{"formula": "PdAgSb4 (palladium silver antimonide)", "sg": "P4/mmm", "xc": "SevenNet-l3i5 (machine-learned potential)", "unit cell volume [Å³]": 153.8, "number of atoms in the cell": 6}
{"formula": "Zn2Si2P3Sb", "sg": "C2", "xc": "HSE06", "unit cell volume [Å³]": 335.2, "number of atoms in the cell": 16, "volume per atom [Å³]": 20.95}
{"formula": "Sc5PTe4", "sg": "Immm", "xc": "r2SCAN", "unit cell volume (Z = 2) [Å³]": 482.7}
{"formula": "La-Rh-Ga compound LaRhGa3", "sg": "I4mm", "xc": "PBEsol", "unit cell volume (Z = 2) [Å³]": 194.5}